Simulation summary

When monoclinic C5H5BO4 in P21/c, no. 14 ((001) plane strained biaxially by -1.2%) is calculated with r2SCAN+D3(BJ)-ATM, the direction-averaged hole mass mh (harmonic mean) is 2.308 mₑ, the strain energy Es is 0.286 meV/atom and the average in-plane stress (tensile positive) is -0.446 GPa.
When a (110)-oriented tetragonal IrCo4 surface in I4/m, no. 87 (slab thickness = 7.9 Å) is calculated with PBEsol+DMFT, the calculated VBM–CBM gap is 0.00 eV.
We ran r2SCAN meta-GGA on LaMgPbH in P4/nmm and found that its calculated Eg (with SOC) is 0.00 eV.
When La2PdPt4Sb3 in P-4m2 is calculated with r2SCAN meta-GGA, the reflectivity at 450 nm is 41 %, the reflectivity at 550 nm is 49 %, the reflectivity at 633 nm is 48 % and the reflectivity at 650 nm is 48 %.